First-principles data

Compound, Functional, m_e* (DOS) [m₀], CB effective density of states at 300 K [cm⁻³], Energy distance from the lowest conduction band to the next [eV], Effective mass (holes) [m₀], Density-of-states mass m_d* for holes [m₀], Effective density of states for holes at T = 300 K [cm⁻³]
layered perovskite K2O7SrTa2, r2SCAN, 1.1, 3.1e+19, 0.10, 3.9, 6.7, 4.3e+20